Simulation summary

- Ag1 Sb2 Ti6 (P-62m): HSE06 hybrid DFT volume of the unit cell 163.0 Å³, number of formula units Z 1
- O11 Y2 Zr4 (Cm): DFT (PBE) unit cell volume (Z = 2) 421.9 Å³